When CsAuBi (Imma) is calculated with r²SCAN+rVV10, the energy of formation is -0.43 eV/atom.
When Hf2VN3 (I4/mmm) is calculated with DFT (PBEsol), the energy of formation is -1.69 eV/atom.
When beryllium silicon nitride (Cm) is calculated with r2SCAN meta-GGA, the energy of formation is -1.36 eV/atom.
When Ti2Zn4O (P-3m1) is calculated with r2SCAN meta-GGA, the energy of formation is -0.83 eV/atom.
We ran r²SCAN+D4 on H2IClO5 (Cm) and found that its energy of formation is -0.25 eV/atom.
We ran r²SCAN+rVV10 on Li3ScBi2 (Pn-3m) and found that its energy of formation is -0.64 eV/atom.
When Ta9Ni2Os2C7 (I4/mmm) is calculated with r2SCAN meta-GGA, the energy of formation is -0.59 eV/atom.
When NaIn(CO3)2 (C2/c) is calculated with HSE06 hybrid DFT, the energy of formation is -1.63 eV/atom.
When PaPtGe (P63/mmc) is calculated with r2SCAN meta-GGA, the energy of formation is -0.93 eV/atom.
When H2IBrO2 (P1) is calculated with r²SCAN+D4, the energy of formation is -0.31 eV/atom.
We ran r2SCAN meta-GGA on HoPd2Ge (Pnma) and found that its energy of formation is -0.95 eV/atom.
When CrGeO4 (C2/m) is calculated with r²SCAN+U, the energy of formation is -1.97 eV/atom.
When Na11Zr8Ti2S24 (C2/m) is calculated with DFT (PBEsol), the energy of formation is -1.49 eV/atom.
We ran r2SCAN meta-GGA on GdY2H5 (I-4m2) and found that its energy of formation is -0.70 eV/atom.
We ran r2SCAN meta-GGA on Cu2Cd3P10 (R3m) and found that its energy of formation is -0.19 eV/atom.
We ran DFT (PBE) on PdCoIr2Si8 (Cmmm) (remark: doubtful: it includes the strain energy of another functional's geometry) and found that its energy of formation is -0.41 eV/atom.